NaPt2S3 (R-3m) by vdW-DF2 => unit cell volume (hexagonal axes) 799.7 Å³, number of atoms in the cell 36, volume per atom 22.21 Å³
Fe2MoO6 (P-421m) by r2SCAN+U => unit cell volume (18 atoms) 197.5 Å³
Ba2OsO6 (Fm-3m) by r2SCAN => unit cell volume (Z = 4) 553.3 Å³
Ba2Pb2HfZr3O12 (P-4m2) by PBEsol => unit cell volume 287.0 Å³, number of formula units Z 1
Mg2ZnP2 (P3m1) by PET-OMAD-S (machine-learned potential) => unit cell volume (5 atoms) 90.16 Å³
Na3ZrF8 (Cmcm) by PBE => unit cell volume (48 atoms) 776.0 Å³
GaSb (gallium antimonide) (Pm-3m) by PET-MAD-S 1.6 (machine-learned potential) => unit cell volume (Z = 1) 46.39 Å³
BaPbSrCaTe4 (P2/m) by r2SCAN => unit cell volume (Z = 1) 300.5 Å³
GeSi2N4 (Pm) by PET-OMAD-S+D3(BJ) (machine-learned potential) => unit cell volume (14 atoms) 153.1 Å³
Ca4PdSn8 (Pmm2) by r2SCAN => unit cell volume 349.6 Å³, number of atoms in the cell 13
Hf2Re3Os (P63/mmc) by r2SCAN => unit cell volume 203.2 Å³, number of atoms in the cell 12, volume per atom 16.93 Å³
Ag2ZnPbTe4 (I-42m) by r2SCAN => unit cell volume 528.2 Å³, number of atoms in the cell 16, volume per atom 33.02 Å³